First-principles data

Within DFT (LDA), Zn₃As₂ (zinc arsenide) (space group P4₂/nmc, No. 137) is found to have a unit-cell volume (40 atoms) of 767.6 Å³. Within DFT (r2SCAN), MgCdF4 (space group I41md) is found to have a unit-cell volume (24 atoms) of 311.9 Å³. Within DFT (r2SCAN), Mo2SnB2 (space group I-4m2) is found to have a unit-cell volume (Z = 4) of 266.4 Å³. YIn3O6 (space group Ia-3) was studied in hybrid DFT (HSE06), where its unit-cell volume equals 1081 Å³ and its number of atoms in the cell equals 80. NPZr₃ (space group Cmcm, No. 63) was studied in DFT (r2SCAN), where its unit-cell volume (20 atoms) equals 321.4 Å³. CdMgSe₃Zn (space group P1, No. 1) was studied in DFT (r2SCAN), where its unit-cell volume (Z = 2) equals 309.9 Å³ and its volume per atom equals 25.83 Å³. Within DFT (PBE), SrSnO₃ (strontium stannate) (space group P4/mbm, No. 127) is found to have a unit-cell volume of 138.0 Å³ and a number of formula units Z of 2. Within DFT (LDA), Cl₆Cs₂LiSc (space group Fm3̄m, No. 225) is found to have a unit-cell volume (Z = 4) of 977.8 Å³.